Computed values

Task: estimate the r2SCAN0 result for double perovskite Sr2YTaO6.
Answer: unit cell volume 278.0 Å³, number of atoms in the cell 20 and volume per atom 13.90 Å³

Task: estimate the WC result for Al4B4N5As3 (P3m1, trigonal).
Answer: unit cell volume (Z = 1) 183.6 Å³

Q: What does r2SCAN give for gamma-TiAl?
A: The unit cell volume (Z = 1) is 32.11 Å³.

Q: What does r2SCANh give for Ag8SnGe3Se4S8 (Cm, monoclinic)?
A: The unit cell volume is 1153 Å³ and the number of atoms in the cell is 48.

Task: estimate the r2SCAN+rVV10 result for WAs2 (C2/m).
Answer: unit cell volume 202.1 Å³, number of atoms in the cell 12 and volume per atom 16.84 Å³

Task: estimate the PET-OMAD-S (machine-learned potential) result for CGe12Si3 (P3m1, trigonal).
Answer: unit cell volume 332.4 Å³ and number of atoms in the cell 16

Q: What does SevenNet-0 (machine-learned potential) give for SnSi3Ge4 (P3m1)?
A: The unit cell volume is 377.3 Å³, the number of atoms in the cell is 16 and the volume per atom is 23.58 Å³.

Q: What does PBEsol give for Ga2Al3As3Sb2 (I-4m2, tetragonal)?
A: The unit cell volume (20 atoms) is 505.9 Å³ and the volume per atom is 25.30 Å³.

Task: estimate the r2SCAN+rVV10 result for C2H8MnN10 (P21, monoclinic).
Answer: unit cell volume (Z = 2) 415.4 Å³

Q: What does MACE-MPA-0 (machine-learned potential) give for BaGa2B2Se7 (R32)?
A: The unit cell volume (hexagonal axes) is 1211 Å³ and the number of formula units Z is 3.

Task: estimate the r2SCAN result for Ir5Si4 (P-1, triclinic).
Answer: unit cell volume (9 atoms) 131.7 Å³

Task: estimate the PBEsol result for Ga2Al4P3As3 (P-4m2, tetragonal).
Answer: unit cell volume (Z = 1) 258.3 Å³

Task: estimate the rev-vdW-DF2 result for Mo2S3Se (P3m1, trigonal).
Answer: unit cell volume 110.8 Å³ and number of formula units Z 1

Task: estimate the PBEsol result for Sc4GaN5 (Immm, orthorhombic).
Answer: unit cell volume 216.8 Å³ and number of formula units Z 2

Q: What does r2SCAN give for RbBaBeF5 (P3m1)?
A: The unit cell volume (Z = 1) is 129.7 Å³.

Task: estimate the r2SCAN+rVV10 result for Ba4PI4F (I222, orthorhombic).
Answer: unit cell volume 810.0 Å³ and number of atoms in the cell 20

Task: estimate the BEEF-vdW result for PtAlO2 (R-3m, rhombohedral).
Answer: unit cell volume (hexagonal axes, Z = 3) 129.9 Å³ and volume per atom 10.82 Å³

Task: estimate the r2SCAN result for Hf3Mn7Fe2 (R-3m, rhombohedral).
Answer: unit cell volume (hexagonal axes) 532.1 Å³, number of atoms in the cell 36 and volume per atom 14.78 Å³

Task: estimate the PBEsol result for Ca3FeNb2O9 (P-3m1).
Answer: unit cell volume 183.7 Å³ and number of formula units Z 1

Q: What does rVV10 give for PTe (I4/mmm)?
A: The unit cell volume is 214.1 Å³, the number of atoms in the cell is 8 and the volume per atom is 26.76 Å³.

Q: What does PBEsol give for Hf3TiBi2P2 (P3m1, trigonal)?
A: The unit cell volume (8 atoms) is 160.9 Å³.

Task: estimate the SevenNet-0 (machine-learned potential) result for WMoO6 (P21, monoclinic).
Answer: unit cell volume 231.4 Å³ and number of formula units Z 2

Q: What does r2SCAN give for Cs5Rb3F8 (R-3m, rhombohedral)?
A: The unit cell volume (hexagonal axes) is 1217 Å³ and the number of formula units Z is 3.

Q: What does SG4 give for AgAlSiTe4 (I-4)?
A: The unit cell volume (14 atoms) is 408.1 Å³.

Task: estimate the r2SCAN result for LiTlPtO4 (Imma).
Answer: unit cell volume (Z = 4) 378.8 Å³

Q: What does HSE12 give for Ir2CoNiAl4 (P4mm)?
A: The unit cell volume (Z = 1) is 100.7 Å³.

Q: What does PBEsol give for Cd4Se3S (Amm2, orthorhombic)?
A: The unit cell volume is 460.7 Å³ and the number of atoms in the cell is 16.

Q: What does PBE+D3 give for B2 MgAg?
A: The unit cell volume is 37.45 Å³ and the number of atoms in the cell is 2.

Task: estimate the PET-OMat-S (machine-learned potential) result for KAu2As (I-42d).
Answer: unit cell volume (16 atoms) 545.1 Å³

Q: What does HSE06 give for BaZrHf2O7 (C2, monoclinic)?
A: The unit cell volume is 291.1 Å³ and the number of atoms in the cell is 22.

Task: estimate the PBEsol result for Ga3Al2Sb5 (Imm2).
Answer: unit cell volume 578.0 Å³ and number of atoms in the cell 20

Task: estimate the optB86b-vdW result for NbVIr2 (P4/mmm, tetragonal).
Answer: unit cell volume 59.25 Å³ and number of formula units Z 1